Simulation summary

compound & space group & case & theory & remark & result & experimental value \\
\hline
Ag₂S₄SiSr(100) slab & I222 & - & r²SCAN+rVV10 & - & surface ionization potential (IP) 5.2 eV & - \\
AlNb₆Te & Pm3̄ & - & DFT-r2SCAN & - & 4d-projected local density of states at the Fermi level per eV per niobium atom 1.41; 3p-projected local density of states at the Fermi level per eV per aluminum atom 0.49; 5s-projected local density of states at the Fermi level per eV per tellurium atom 0.025; 5p-projected local density of states at the Fermi level per eV per tellurium atom 0.095 & - \\
Ga₅O₁₂Sc₃ & Ia3̄d & - & DFT-r2SCAN & - & net spin moment 0.0 Bohr magnetons per atom & - \\
GaGe₃Sr & P2₁/m & - & DFT-r2SCAN & - & zz component of the Sr electric-field-gradient tensor in its principal axis system -3.96 ×10²¹ V/m²; (V_xx − V_yy)/V_zz at the Sr site 0.83; Sr quadrupolar coupling constant C_Q (absolute value) 29.2 MHz; position of the highest-frequency peak in the strontium NQR spectrum 4.59 MHz; zz component of the Ga electric-field-gradient tensor in its principal axis system -1.51 ×10²¹ V/m²; (V_xx − V_yy)/V_zz at the Ga site 0.03 & - \\
Au₂Ba₄Sr₅ & P2/m & - & r²SCAN+rVV10 & - & cohesive energy of the solid 2.62 eV per atom; density 3.93 g/cm^3; formation energy per atom including spin-orbit coupling -0.238 eV per atom & - \\
K₂NpPd₂Se₄ & C2/m & - & r²SCAN+rVV10 & - & Fermi-level DOS including spin-orbit effects 0.56 per eV per atom & - \\
AuNi₁₄Rh & Amm2 & - & DFT-r2SCAN & - & Fermi-level DOS including spin-orbit effects 0.98 per eV per atom & - \\
Pd₂Ta₃ & I4/mmm & (001)-plane biaxial strain: +1% & DFT-r2SCAN & - & lowest zone-center optical phonon frequency (negative if imaginary) 98.19 cm-1 & - \\
Ni2Pd8Cu & C2/m & - & r²SCAN+SOC & - & spin magnetization 0.34 T & - \\
Ba3MnFe2O8 & P-3m1 & - & r²SCAN+U & - & first-neighbor distance r(Fe–O) 1.77 Å; first-neighbor distance r(Mn–O) 1.96 Å; first-neighbor distance r(Ba–O) 2.47 Å & - \\
C₄NTi₅ & R3̄m & - & DFT-r2SCAN & - & first-neighbor distance r(Ti–C) 2.12 Å; first-neighbor distance r(Ti–N) 2.17 Å & - \\
Cu₅O₄Rb₃ & P1̄ & - & DFT-r2SCAN & - & B_0 20 GPa & - \\
Mg2SnSiP4 & I-4 & (001) surface, ending in half a plane of MgSn over 2 P, from the bulk band edges & DFT-r2SCAN & - & conduction band minimum below the vacuum level 3.8 eV & - \\
Ba₃In₂P₄ & Pnnm & - & r²SCAN+rVV10 & - & Ba a-axis RMS displacement at 298 K 0.126 Å; r.m.s. amplitude of vibration of barium parallel to the b axis at 298 K 0.107 Å; Ba c-axis RMS displacement at 298 K 0.094 Å; In a-axis RMS displacement at 298 K 0.102 Å; r.m.s. amplitude of vibration of indium parallel to the b axis at 298 K 0.090 Å; In c-axis RMS displacement at 298 K 0.099 Å & - \\
O₆SnSrTe & P312 & tin-on-strontium antisite defect & r²SCAN with HSE06 band edges & further charges may be stable & (0/2+) defect level above the top of the valence band 2.17 eV; (0/2+) defect level below the bottom of the conduction band 2.42 eV & - \\
Tl2Hf(BO3)2 & R-3m & - & DFT-HSE06 & - & calculated minimum direct band gap 4.82 eV; calculated electronic band gap E_g with SOC included 4.52 eV; calculated direct gap E_g,dir with spin-orbit coupling included 4.64 eV & - \\
NPtSbSr₂ & P4/mmm & - & r²SCAN+rVV10 & - & CIELAB lightness L* 75; CIE a* -4; CIE b* 2; C* (CIELAB color) 4 & - \\
Ag₂HgS₂Se₂Sn(100) slab & C2 & Ag-terminated, with Se beneath & r²SCAN+rVV10 & - & displacement of surface silver atoms away from the middle of the slab -1.22 Å & - \\
Cr₉Fe₃O₁₉Sr & P6₃/mmc & - & DFT-HSE06 & - & calculated minimum direct band gap 1.84 eV & - \\
Ga₂LaRh & Cmcm & - & DFT-r2SCAN & - & zz component of the Ga electric-field-gradient tensor in its principal axis system 6.12 ×10²¹ V/m²; (V_xx − V_yy)/V_zz at the Ga site 0.10; Ga quadrupolar coupling constant C_Q (absolute value) 25.3 MHz; position of the highest-frequency peak in the gallium NQR spectrum 12.7 MHz & - \\
BrI₃Sc₂ & C2/m & - & r²SCAN+rVV10 & - & first-neighbor distance r(Sc–Br) 2.78 Å; first-neighbor distance r(Sc–I) 2.89 Å & - \\
ScAs/Ga₂AsP(001) Schottky junction & - & - & r²SCAN with HSE06 band edges & this method failed a lab check: a barrier's change between two contacts on one III–V crystal; this method failed a lab check: a barrier's change between two nitrides or other such compounds on Si or Ge & Schottky barrier to the conduction band 1.52 eV; Schottky barrier to the valence band 0.29 eV & - \\
Hg₄MgS₅ & I4̄m2 & - & r²SCAN+rVV10 & - & shear modulus 14 GPa; Young's modulus E 40 GPa & - \\
Bi₂CoO₇S(121) slab & Pbcm & O-terminated, with Co (out of CoO), O (out of CoO) and BiO beneath & r²SCAN+U+rVV10 & - & position of filled surface states above the valence band edge 0.14 eV; half the trace of the surface stress tensor (tensile positive) 0.2 N/m & - \\
MgPd₄Pt₄ & I4/mmm & - & DFT-r2SCAN & - & shear modulus 70.2 GPa; Young's modulus E 189 GPa; Poisson's ratio σ 0.34; density 15 g/cm^3; bulk modulus (K) 202 GPa; universal anisotropy index (5G_V/G_R + K_V/K_R − 6) 0.89 & - \\
Mo₈ScW₂ & C2/m & - & DFT-r2SCAN & - & CIELAB lightness L* 82; CIE a* 0.00; CIE b* 3; C* (CIELAB color) 3 & - \\
Au₂Pd₈Te & C2/m & - & DFT-r2SCAN & - & mean interband ε″ (800–2500 nm) 49 & - \\
HgMgSe₂ & P3m1 & hydrogen at an interstitial site, at the chemical potential limit most favorable to the defect & r²SCAN+rVV10 with HSE06 band edges & - & defect formation energy with E_F halfway between the VBM and CBM 1.15 eV & - \\
Au₆PtZn & I4/mmm & - & DFT-r2SCAN & - & volume per atom 17 Å3/atom & - \\
non-crystalline In–Sn–Ge–O (13.9 at.% In, 13.9 at.% Sn, 7.8 at.% Ge and 64.3 at.% O) & - & - & r²SCAN+rVV10 & a learned potential made the glass & Cahill-Pohl minimum thermal conductivity at 300 K 0.94 W/m-K; high-temperature k_min from the Cahill model 1.1 W/m-K; compressional wave velocity 5.14 km/s; S-wave velocity 2.64 km/s & - \\
InP₀.₃₇₅As₀.₆₂₅/InP₀.₆₈₇₅As₀.₃₁₂₅ interface on a (001) InP₀.₈₁₂₅Sb₀.₁₈₇₅ substrate & - & - & HSE06+SOC & - & conduction band offset of InP0.6875As0.3125 with respect to InP0.375As0.625 0.146 eV; valence band offset of InP0.375As0.625 with respect to InP0.6875As0.3125 0.100 eV; calculated band gap E_g of InP0.375As0.625 0.674 eV; calculated band gap E_g of InP0.6875As0.3125 0.920 eV & - \\
AlB2-type B₂Ti & - & - & MS2 & doubtful: it includes the strain energy of another functional's geometry & formation energy -1.1 eV per atom & formation enthalpy = -323.84 kJ/mol (AlB2 type, 298 K) \\